formula & space group & functional & remark & result \\
\hline
lanthanum copper telluride LaCu₃Te₃ & R3̄, No. 148 & HSE06 & - & clamped-ion dielectric permittivity ε(∞) 10.2; optical index n 3.20; optical birefringence 0.164; electronic zero-frequency reflectivity R(0) 0.274; electronic polarisability 31.4 Å³ per formula unit \\
calcium vanadium oxide CaV₄O₈ & Cm, No. 8 & r2SCAN+U and HSE06 & - & clamped-ion dielectric permittivity ε(∞) 6.44; lattice contribution to the permittivity ε_latt 14.8; optical index n 2.54; optical birefringence 0.398; electronic zero-frequency reflectivity R(0) 0.189; electronic polarisability 22.4 Å³ per formula unit \\
O5 Pb2 Te1 & C2/c, No. 15 & r²SCAN & - & clamped-ion dielectric permittivity ε(∞) 5.32; lattice contribution to the permittivity ε_latt 21.0; optical index n 2.31; optical birefringence 0.086; electronic zero-frequency reflectivity R(0) 0.156; electronic polarisability 16.7 Å³ per formula unit \\
B1 N3 Sr3 & P4/mmm, No. 123 & r²SCAN & - & clamped-ion dielectric permittivity ε(∞) 5.11; lattice contribution to the permittivity ε_latt 14.3; optical index n 2.26; optical birefringence 0.495; electronic zero-frequency reflectivity R(0) 0.149; electronic polarisability 17.0 Å³ per formula unit \\
lanthanum niobium vanadium oxide LaNbVO₆ & C2, No. 5 & r2SCAN+U and HSE06 & has imaginary modes & clamped-ion dielectric permittivity ε(∞) 4.53; optical index n 2.13; optical birefringence 0.279; electronic zero-frequency reflectivity R(0) 0.130; electronic polarisability 15.5 Å³ per formula unit; highest infrared-active longitudinal optical mode frequency 792 1/cm \\
Ag5 O4 P1 Se1 & P4/nmm, No. 129 & HSE06 & - & clamped-ion dielectric permittivity ε(∞) 5.47; optical index n 2.34; optical birefringence 0.159; electronic zero-frequency reflectivity R(0) 0.161; electronic polarisability 24.6 Å³ per formula unit \\
half-Heusler ScNiBi & F4̄3m, No. 216 & r²SCAN & - & clamped-ion dielectric permittivity ε(∞) 19.6; lattice contribution to the permittivity ε_latt 4.12; optical index n 4.42; optical birefringence 0.000; electronic zero-frequency reflectivity R(0) 0.398; electronic polarisability 12.3 Å³ per formula unit \\
Ba2 Ge1 S2 Te2 & P2₁/m, No. 11 & r2SCAN and r2SCAN+rVV10 & - & clamped-ion dielectric permittivity ε(∞) 5.97; lattice contribution to the permittivity ε_latt 5.37; optical index n 2.44; optical birefringence 0.182; electronic zero-frequency reflectivity R(0) 0.176; electronic polarisability 33.2 Å³ per formula unit \\
Ba2NiTe3O12 & R-3m & r2SCAN+U and HSE06 & has imaginary modes & clamped-ion dielectric permittivity ε(∞) 3.61; optical index n 1.90; optical birefringence 0.011; electronic zero-frequency reflectivity R(0) 0.096; electronic polarisability 28.8 Å³ per formula unit; highest infrared-active longitudinal optical mode frequency 807 1/cm \\
As1 Cd2 P3 Si2 & C2, No. 5 & HSE06 & - & clamped-ion dielectric permittivity ε(∞) 9.38; optical index n 3.06; optical birefringence 0.049; electronic zero-frequency reflectivity R(0) 0.258; electronic polarisability 30.8 Å³ per formula unit \\
Si1 Te4 Zn2 & I4̄2m, No. 121 & HSE06 & - & clamped-ion dielectric permittivity ε(∞) 7.75; optical index n 2.78; optical birefringence 0.034; electronic zero-frequency reflectivity R(0) 0.222; electronic polarisability 34.5 Å³ per formula unit \\
magnesium iron chromium oxide Mg₁₄FeCrO₁₆ & Pmmm, No. 47 & HSE06 & - & clamped-ion dielectric permittivity ε(∞) 3.21; optical index n 1.79; optical birefringence 0.011; electronic zero-frequency reflectivity R(0) 0.081; electronic polarisability 30.7 Å³ per formula unit \\
C₅H₉N₂O₈Y & C222₁, No. 20 & r2SCAN and r2SCAN+rVV10 & - & clamped-ion dielectric permittivity ε(∞) 2.48; lattice contribution to the permittivity ε_latt 3.51; optical index n 1.57; optical birefringence 0.074; electronic zero-frequency reflectivity R(0) 0.050; electronic polarisability 20.1 Å³ per formula unit \\
tantalum oxide TaO₂ & I4₁/a, No. 88 & r²SCAN & - & clamped-ion dielectric permittivity ε(∞) 10.6; lattice contribution to the permittivity ε_latt 15.4; optical index n 3.25; optical birefringence 0.056; electronic zero-frequency reflectivity R(0) 0.280; electronic polarisability 6.35 Å³ per formula unit \\
O2 Te1 Y2 & P3̄m1, No. 164 & r²SCAN & - & clamped-ion dielectric permittivity ε(∞) 5.95; lowest zone-centre optical mode frequency 114 1/cm; highest Γ-point phonon frequency including LO–TO splitting 573 1/cm \\
Ba2 Ga1 O1 Sb1 & P2₁/m, No. 11 & HSE06 & - & clamped-ion dielectric permittivity ε(∞) 9.30; optical index n 3.05; optical birefringence 0.686; electronic zero-frequency reflectivity R(0) 0.256; electronic polarisability 26.2 Å³ per formula unit \\
Ba(AsF6)2 & P1 & r2SCAN and r2SCAN+rVV10 & - & clamped-ion dielectric permittivity ε(∞) 2.04; lattice contribution to the permittivity ε_latt 2.50; optical index n 1.43; optical birefringence 0.013; electronic zero-frequency reflectivity R(0) 0.031; electronic polarisability 13.0 Å³ per formula unit \\
MnSO3 & P21/c & HSE06 & - & clamped-ion dielectric permittivity ε(∞) 2.94; optical index n 1.72; optical birefringence 0.068; electronic zero-frequency reflectivity R(0) 0.069; electronic polarisability 6.35 Å³ per formula unit \\
Ga1 O6 Sb1 Sr2 & Fm3̄m, No. 225 & HSE06 & - & clamped-ion dielectric permittivity ε(∞) 3.76; optical index n 1.94; optical birefringence 0.000; electronic zero-frequency reflectivity R(0) 0.102; electronic polarisability 14.0 Å³ per formula unit \\
lutetium iridium oxide Lu₃IrO₇ & P2₁/m, No. 11 & r2SCAN and HSE06 & has imaginary modes & clamped-ion dielectric permittivity ε(∞) 5.20; optical index n 2.28; optical birefringence 0.146; electronic zero-frequency reflectivity R(0) 0.152; electronic polarisability 18.7 Å³ per formula unit; highest infrared-active longitudinal optical mode frequency 788 1/cm \\
ZnInON & Pmc21 & r²SCAN & - & clamped-ion dielectric permittivity ε(∞) 6.95; lattice contribution to the permittivity ε_latt 6.23; optical index n 2.64; optical birefringence 0.133; electronic zero-frequency reflectivity R(0) 0.202; electronic polarisability 8.77 Å³ per formula unit \\
nickel cobalt oxide NiCo₅O₁₂ & P1̄, No. 2 & HSE06 & - & clamped-ion dielectric permittivity ε(∞) 8.36; optical index n 2.89; optical birefringence 1.485; electronic zero-frequency reflectivity R(0) 0.236; electronic polarisability 30.0 Å³ per formula unit \\
vanadium tungsten oxide VWO₄ & I4₁md, No. 109 & HSE06 & - & clamped-ion dielectric permittivity ε(∞) 6.03; optical index n 2.46; optical birefringence 0.079; electronic zero-frequency reflectivity R(0) 0.177; electronic polarisability 9.80 Å³ per formula unit \\
Ba1 O8 S2 Sr1 & P3̄m1, No. 164 & r²SCAN & has imaginary modes & clamped-ion dielectric permittivity ε(∞) 2.36; optical index n 1.54; optical birefringence 0.010; electronic zero-frequency reflectivity R(0) 0.045; electronic polarisability 15.1 Å³ per formula unit; highest infrared-active longitudinal optical mode frequency 1198 1/cm \\